According to r²SCAN, La₃Ni₂Cu₃ (space group #63) has an E_above_hull of 7 meV per atom, a cohesive energy per atom of 4.32 eV atom⁻¹, an electronic density of states at the Fermi level N(E_F) of 0.67 per eV per atom, a γ_bare of 12.64 mJ/(mol K²) and a volumetric mass density of 7.11 g/cc. At the r²SCAN level, Ca₄PdCu₃ (space group #25) shows an E_above_hull of 8 meV per atom, a cohesive energy per atom of 3.28 eV atom⁻¹, an electronic density of states at the Fermi level N(E_F) of 0.40 per eV per atom, a γ_bare of 7.60 mJ/(mol K²) and a volumetric mass density of 4.03 g/cc.